Calculated properties

Task: estimate the MACE-MPA-0 (machine-learned potential) result for AuCu3-type LaPd₃.
Answer: unit-cell volume (Z = 1) 76.81 Å³

Task: estimate the DFT (PBEsol) result for GaAl₂P₃ (P3m1, No. 156).
Answer: unit-cell volume (Z = 1) 122.1 Å³ and volume per atom 20.36 Å³

Task: estimate the r²SCAN+U result for Cs₂NpCl₄F₂ (I4/mmm, No. 139).
Answer: unit-cell volume 578.3 Å³, number of atoms in the cell 18 and volume per atom 32.13 Å³

Task: estimate the r²SCAN+U result for Fe₇Re(PO₄)₈ (Pm, No. 6).
Answer: unit-cell volume 553.9 Å³ and number of formula units Z 1

Q: What does r2SCAN meta-GGA give for AgAu₅Al (P4/mmm, No. 123)?
A: The unit-cell volume is 125.0 Å³, the number of atoms in the cell is 7 and the volume per atom is 17.86 Å³.

Task: estimate the r2SCAN meta-GGA result for Pd₆MnCoPt₂Ni₁₄ (Fmm2, No. 42).
Answer: unit-cell volume 1186 Å³, number of atoms in the cell 96 and volume per atom 12.35 Å³

Task: estimate the DFT (PBE) result for NaSn₂IrS₆ (C2/m, No. 12).
Answer: unit-cell volume 498.4 Å³ and number of formula units Z 2

Q: What does r2SCAN meta-GGA give for RbAu₃S₂ (P3̄m1, No. 164)?
A: The unit-cell volume (6 atoms) is 169.2 Å³.

Task: estimate the HSE06 hybrid DFT result for In₄Sn₃O₁₂ (P1̄, No. 2).
Answer: unit-cell volume (38 atoms) 460.2 Å³ and volume per atom 12.11 Å³

Task: estimate the PET-OMat-S (machine-learned potential) result for Ti2Pt2SiGe (P-4m2).
Answer: unit-cell volume 209.8 Å³, number of atoms in the cell 12 and volume per atom 17.48 Å³

Task: estimate the r2SCAN meta-GGA result for Lu₃O₄I (P4/mmm, No. 123).
Answer: unit-cell volume (8 atoms) 137.2 Å³

Task: estimate the DFT (PBEsol) result for MgScTiCSn (Pmmm, No. 47).
Answer: unit-cell volume 82.36 Å³ and number of atoms in the cell 5